Computed values

According to DFT-HSE06, AgCuAl6 (space group Fm-3m) has a cell volume (32 atoms) of 511.9 Å³.